Calculated properties

With HSE06, we obtain for MgSn3S2Se2 (R3m) a volume per atom of 24.5 Å^3/atom.

Calculations on Zr2MnFe (P4/mmm) with r2SCAN yield a Zr 4d projected DOS at the Fermi level (states/eV per Zr atom) of 0.77, a Mn 3d projected DOS at the Fermi level (states/eV per Mn atom) of 0.84 and a Fe 3d projected DOS at the Fermi level (states/eV per Fe atom) of 0.68.

Calculations on MgNbOsGa (F-43m) with HSE06 yield a theoretical bandgap energy of 0.97 eV.

With r2SCAN, we obtain for K3EuV2O8 (P2_1/m) a G-modulus of 23.4 GPa, a Young's modulus (Y) of 60.2 GPa, a ν of 0.29, a density of 3.79 g/cc, a bulk modulus −V(∂P/∂V) of 46.2 GPa and a universal anisotropy index (5G_V/G_R + K_V/K_R − 6) of 0.91.